We ran PET-OMat-S (machine-learned potential) on rhombohedral Fe₃Co intermetallic (R3̄m) and found that its unit cell volume (hexagonal axes, Z = 3) is 127.9 Å³.
We ran PBE on LaMgGeH (P-6m2) and found that its conventional cell volume (4 atoms) is 76.04 Å³.
We ran optB88-vdW on B1 manganese(II) oxide (remark: not the ground state) and found that its volume of the unit cell is 86.87 Å³, its number of formula units Z is 4 and its volume per atom is 10.86 Å³.
We ran r2SCAN on hexagonal lanthanum magnesium nitride (LaMg₃N₃) (P6₃/mmc) and found that its volume of the unit cell is 200.3 Å³, its number of formula units Z is 2 and its volume per atom is 14.31 Å³.